First-principles data

According to DFT (r2SCAN), Zn3RhZr2 (R-3m, #166) has a cell volume V (hexagonal axes, Z = 3) of 294.7 Å³.

At the CHGNet 0.3.0+D3(BJ) (machine-learned potential) level, rocksaline MoMgN2 shows a unit cell volume of 76.70 Å³ and a number of atoms in the cell of 8.

At the DFT (r2SCAN) level, Sm3AuO6 (P-1) shows a unit cell volume (Z = 1) of 145.0 Å³ and a volume per atom of 14.50 Å³.

At the DFT (r2SCAN) level, Ir2RhCo (P4mm, #99) shows a unit cell volume of 53.36 Å³ and a number of atoms in the cell of 4.

According to DFT (r2SCAN), Fe4MnSi3 (Amm2, #38) has a volume of the unit cell (Z = 4) of 371.2 Å³.

According to WC, Ag6CaSb2 (P4/mmm, #123) has a unit cell volume of 190.9 Å³, a number of formula units Z of 1 and a volume per atom of 21.21 Å³.

At the DFT (r2SCAN) level, CaBa2Sb2 (P-3m1, #164) shows a unit cell volume of 206.8 Å³ and a number of atoms in the cell of 5.

At the DFT (r2SCAN) level, Zn2C (P63/mmc) (remark: doubtful) shows a volume of the conventional unit cell (Z = 2) of 83.68 Å³.